Calculated properties

[BLYP] SnCaAgNaS4 (I-4): cell volume = 474.3 Å³, number of formula units Z = 2
[r2SCAN] Bi4O4Te3 (Amm2): unit cell volume = 488.6 Å³, number of formula units Z = 2
[MACE-MPA-0 (machine-learned potential)] YGdH2O4 (Pm): cell volume (Z = 1) = 93.21 Å³, volume per atom = 11.65 Å³
[r2SCAN+rVV10] KAcPo2 (I41/amd): volume of the unit cell (16 atoms) = 672.8 Å³
[PBEsol] SnGe2Te2Se (P1): volume of the conventional unit cell (Z = 2) = 319.4 Å³, volume per atom = 26.61 Å³
[r2SCAN] Tl3NaBr4 (Cmmm): volume of the unit cell (Z = 2) = 556.5 Å³
[rVV10] quartz (silicon dioxide) (P3221): volume of the unit cell (9 atoms) = 113.5 Å³, volume per atom = 12.61 Å³
[PBEsol+D3(BJ)] TeSe2 (C2/m): cell volume (Z = 2) = 172.8 Å³
[r2SCAN] FePd4Au3 (P4/mmm): unit cell volume (8 atoms) = 125.1 Å³
[vdW-DF2] In4AsPSb2 (I-4): unit-cell volume = 559.1 Å³, number of formula units Z = 2, volume per atom = 34.95 Å³
[HSE06+D3(BJ)] VTiZrSe6 (Cm): unit cell volume = 390.1 Å³, number of atoms in the cell = 18, volume per atom = 21.67 Å³
[PBEsol] Na2Ni2CS (P4mm): unit cell volume (6 atoms) = 102.6 Å³
[PBEsol] BaPbTi2O6 (Pm): cell volume V = 125.8 Å³, number of atoms in the cell = 10
[r2SCAN+rVV10] C6H7NO3S (P21/c): volume of the unit cell = 659.5 Å³, number of atoms in the cell = 72
[r2SCAN] LaAuO2 (P63/mmc): unit cell volume (Z = 2) = 127.9 Å³
[rev-vdW-DF2] InB2N3 (Fmm2): cell volume V (Z = 4) = 263.3 Å³